Calculated properties

Within DFT-PBEsol, HfRuRhGa (space group F-43m, cubic) is found to have a conventional cell volume of 238.9 Å³, a number of atoms in the cell of 16 and a volume per atom of 14.93 Å³. Within PBE+D3(BJ), Mo$_4$S$_3$Se$_4$Te (space group Pm, monoclinic) is found to have a conventional cell volume of 231.2 Å³ and a number of atoms in the cell of 12. Within DFT (r2SCAN), Sc2HfRu3 (space group P4/mmm) is found to have a conventional cell volume of 98.78 Å³ and a number of atoms in the cell of 6. Within SevenNet-l3i5 (machine-learned potential), La2O3 (space group P-4m2) is found to have a conventional cell volume (5 atoms) of 94.01 Å³. IrCoPbO$_6$ (space group P-31c, trigonal) was studied in DFT (r2SCAN), where its conventional cell volume equals 216.4 Å³, its number of atoms in the cell equals 18 and its volume per atom equals 12.02 Å³. Within Stillinger-Weber (force field), Zn$_2$SeS (space group P-4m2, tetragonal) is found to have a conventional cell volume (4 atoms) of 85.91 Å³. Mg3NbIr4 (space group I41/amd) was studied in PET-OMat-S (machine-learned potential), where its conventional cell volume equals 493.2 Å³ and its number of formula units Z equals 4. LaPt$_4$Zn (space group F-43m, cubic) was studied in PET-OMAD-S (machine-learned potential), where its conventional cell volume (24 atoms) equals 433.6 Å³. Within DFT-PBEsol, Sr$_2$In$_6$Ge (space group P-3m1, trigonal) is found to have a conventional cell volume (Z = 1) of 241.1 Å³. Y$_2$CoPt (space group Amm2, orthorhombic) was studied in DFT (r2SCAN), where its conventional cell volume equals 175.0 Å³, its number of formula units Z equals 2 and its volume per atom equals 21.87 Å³. MgZnSnO4 (space group Imma) was studied in DFT-PBEsol, where its conventional cell volume (28 atoms) equals 319.0 Å³. Within DFT-PBEsol, Li2CaCl2Br2 (space group Cmmm) is found to have a conventional cell volume of 323.6 Å³ and a number of formula units Z of 2. Ba$_6$SrBi$_3$F$_8$ (space group P4mm, tetragonal) was studied in r2SCAN+rVV10, where its conventional cell volume (18 atoms) equals 462.4 Å³ and its volume per atom equals 25.69 Å³. Within r2SCAN+rVV10, Mn$_2$Zn$_5$Ga (space group Pbam, orthorhombic) is found to have a conventional cell volume (Z = 2) of 218.0 Å³. Within HSEsol, In4N2PSb (space group P3m1) is found to have a conventional cell volume (Z = 1) of 170.1 Å³. Cu2O3 (space group Fdd2) was studied in SCAN, where its conventional cell volume equals 389.6 Å³, its number of formula units Z equals 8 and its volume per atom equals 9.740 Å³.